Computed values

TcP3 (Pnma) / HSE06+SOC / intrinsic carrier density at 600 K 2e+16 per cm³ / intrinsic carrier density at 900 K 8.8e+17 per cm³
AuInS2 (P63/mmc) / r2SCAN+SOC (remark: The undoped crystal's own electrons and holes change the coefficient by 10 μV/K or more up to 10¹⁸ per cm³ at 900 K, and the second set's often at heavier doping and lower temperature too. Those values hang on the gap, and on giving electrons and holes the same relaxation time. r2SCAN usually makes a gap too narrow. HSE06 gives these bands a gap of 1.82 eV) / intrinsic carrier density at 900 K 4.6e+16 per cm³
La2OTe2 (Ibam) / r2SCAN+SOC (remark: The undoped crystal's own electrons and holes change the coefficient by 10 μV/K or more up to 10¹⁸ per cm³ at 600 K and up to 10¹⁹ at 900 K, and the second set's often at heavier doping and lower temperature too. Those values, of which some even have their sign reversed, hang on the gap, and on giving electrons and holes the same relaxation time. r2SCAN usually makes a gap too narrow. HSE06 gives these bands a gap of 0.59 eV) / intrinsic carrier density at 300 K 4.9e+15 per cm³ / intrinsic carrier density at 600 K 5.9e+17 per cm³ / intrinsic carrier density at 900 K 4.1e+18 per cm³
filled skutterudite ThFe4P12 / HSE06+SOC / intrinsic carrier density at 600 K 4.2e+15 per cm³ / intrinsic carrier density at 900 K 2.2e+17 per cm³
Cu4Mo5O17 (P-1) / r2SCAN+SOC (remark: The undoped crystal's own electrons and holes change the coefficient by 10 μV/K or more up to 10¹⁸ per cm³ at 600 K and up to 10²⁰ at 900 K, and the second set's often at heavier doping and lower temperature too. Those values, of which some even have their sign reversed, hang on the gap, and on giving electrons and holes the same relaxation time. r2SCAN usually makes a gap too narrow. HSE06 gives these bands a gap of 1.66 eV; The holes are so heavy that they may hop rather than move in bands, which the calculation assumes) / intrinsic carrier density at 600 K 2.8e+17 per cm³ / intrinsic carrier density at 900 K 8.9e+18 per cm³
C6H4CuN5 (P-1) / r2SCAN+SOC (remark: The holes are so heavy that they may hop rather than move in bands, which the calculation assumes) / intrinsic carrier density at 900 K 1.6e+16 per cm³
cesium hexaiodostannate(IV) (Cs2SnI6) (Fm-3m) / r2SCAN+SOC (remark: The undoped crystal's own electrons and holes change the coefficient by 10 μV/K or more up to 10¹⁸ per cm³ at 300 K, up to 10¹⁹ at 600 K and up to 10²⁰ at 900 K, and the second set's often at heavier doping and lower temperature too. Those values, of which some even have their sign reversed, hang on the gap, and on giving electrons and holes the same relaxation time. r2SCAN usually makes a gap too narrow. HSE06 gives these bands a gap of 0.64 eV) / intrinsic carrier density at 300 K 2.1e+17 per cm³ / intrinsic carrier density at 600 K 4.9e+18 per cm³ / intrinsic carrier density at 900 K 2e+19 per cm³
Ca3SnTe4 (P4/mmm) / r2SCAN+SOC (remark: The undoped crystal's own electrons and holes change the coefficient by 10 μV/K or more up to 10¹⁸ per cm³ at 900 K, and the second set's often at heavier doping and lower temperature too. Those values hang on the gap, and on giving electrons and holes the same relaxation time. r2SCAN usually makes a gap too narrow. HSE06 gives these bands a gap of 0.86 eV) / intrinsic carrier density at 600 K 3.8e+16 per cm³ / intrinsic carrier density at 900 K 6.5e+17 per cm³
Fe(C4H4N8)(SCN)2·2H2O (P-1) / HSE06+SOC (remark: The electrons are so heavy that they may hop rather than move in bands, which the calculation assumes) / intrinsic carrier density at 900 K 1.9e+16 per cm³
LiSmGe (P-62m) / HSE06 / intrinsic carrier density at 300 K 1e+19 per cm³ / intrinsic carrier density at 600 K 3.4e+19 per cm³ / intrinsic carrier density at 900 K 7.5e+19 per cm³
Sc2TeS2 (Immm) / r2SCAN+SOC (remark: The undoped crystal's own electrons and holes change the coefficient by 10 μV/K or more up to 10¹⁸ per cm³ at 900 K, and the second set's often at heavier doping and lower temperature too. Those values hang on the gap, and on giving electrons and holes the same relaxation time. r2SCAN usually makes a gap too narrow. HSE06 gives these bands a gap of 1.43 eV) / intrinsic carrier density at 600 K 3.5e+15 per cm³ / intrinsic carrier density at 900 K 1.9e+17 per cm³
Cd5TeS4 (I-4m2) / r2SCAN+SOC (remark: The undoped crystal's own electrons and holes change the coefficient by 10 μV/K or more up to 10¹⁸ per cm³ at 900 K, and the second set's often at heavier doping and lower temperature too. Those values hang on the gap, and on giving electrons and holes the same relaxation time. r2SCAN usually makes a gap too narrow. HSE06 gives these bands a gap of 1.21 eV) / intrinsic carrier density at 600 K 8.8e+15 per cm³ / intrinsic carrier density at 900 K 2.5e+17 per cm³
CaAg2SnS4 (I-42m) / r2SCAN+SOC / intrinsic carrier density at 900 K 1.5e+16 per cm³
YScN2 (R-3m) / HSE06+SOC / intrinsic carrier density at 600 K 4.9e+15 per cm³ / intrinsic carrier density at 900 K 2.1e+17 per cm³